Task: estimate the HSEsol result for Mg2Hg2TeSe3 [C2].
Answer: total magnetic moment 0.00 μB per formula unit

Task: estimate the r²SCAN result for AgNi9Fe2 [P4/mmm, No. 123].
Answer: magnetic moment 12.4 μB/formula unit

Task: estimate the r²SCAN result for Co6Hf3P5 [Pmmn, No. 59].
Answer: magnetic moment 0.74 μB/formula unit

Q: What does GGA-PBE give for Cu3Ca4O7 [Immm, No. 71]?
A: The net magnetic moment is 0.00 μB per formula unit.

Q: What does r2SCAN+SOC give for Co3Pt5 [P4/mmm]?
A: The magnetic moment is 7.90 μB/formula unit.

Task: estimate the r²SCAN result for MoRbO3 [Pm-3m, No. 221] (remark: the magnetic order is undecided).
Answer: magnetic moment 0.13 μB/formula unit

Task: estimate the WC result for Pd5PtMn2 [P4/mmm, No. 123] (remark: another spin order may be lower).
Answer: total spin moment per formula unit 8.57 μB

Q: What does r2SCAN+rVV10 give for AlGaSbSe [P-3m1, No. 164]?
A: The net moment per formula unit is 0.00 μB.

Task: estimate the r²SCAN result for CuAuNi2 [P4/mmm, No. 123] (remark: another spin order may be lower).
Answer: total magnetic moment 1.16 μB per formula unit

Task: estimate the r²SCAN result for KLuO2 [R-3m].
Answer: magnetic moment per formula unit 0.00 μB

Q: What does r2SCAN+U give for Fe2Ti3O8 [P43212]?
A: The total spin moment is 0.00 μB/formula unit.

Task: estimate the r²SCAN result for Gd4Ca3O9 [R3, No. 146].
Answer: magnetic moment 0.00 μB per formula unit

Task: estimate the r²SCAN result for Zn3NaRb4F12 [Im-3m, No. 229].
Answer: net magnetisation per formula unit 1.0 μ_B

Q: What does r2SCAN+U give for Pb2MgFeO6 [R3]?
A: The net magnetic moment is 0.00 μB per formula unit.

Task: estimate the r²SCAN result for Sc2Sr3P4 [C2/c, No. 15].
Answer: total spin moment 0.00 μB per formula unit

Task: estimate the r2SCAN+rVV10 result for B2TeF6 [C2, No. 5].
Answer: magnetic moment 0.00 μB per formula unit

Task: estimate the r²SCAN result for Ca3Ac2Si4 [P21/c].
Answer: magnetic moment per formula unit 0.00 μB

Q: What does r²SCAN give for Fe24BP11 [P-62m, No. 189]?
A: The magnetic moment is 39.88 μB/formula unit.

Q: What does r²SCAN give for antiperovskite ZnCo3N?
A: The net moment is 3.56 μB/formula unit.

Q: What does HSEsol give for Au2PdO4 [Fddd, No. 70]?
A: The magnetic moment is 0.00 μB per formula unit.

Task: estimate the r2SCAN+rVV10 result for Ba2TeCl2 [I4/mmm, No. 139].
Answer: total spin moment 0.00 μB per formula unit

Q: What does r2SCAN+rVV10 give for V2CuO6 [Cmce, No. 64]?
A: The total magnetic moment per formula unit is 0.00 μB.

Q: What does r²SCAN give for Mg4Y4H [P4/mmm, No. 123]?
A: The net moment is 0.01 μB/formula unit.

Q: What does r2SCAN+D3(BJ) give for IrHfSr2O6 [C2/m, No. 12]?
A: The net magnetic moment is 1.0 μB per formula unit.